First-principles data

C13H16ClCuN3O3 in P-1 by DFT-HSE06 → calculated band gap E_g 3.12 eV
As6 F46 Nd2 Xe5 in C2/m by r²SCAN+rVV10 → C11 28.9 GPa, C12 10.6 GPa, C13 17.0 GPa, C22 33.2 GPa, C23 9.8 GPa, C33 22.6 GPa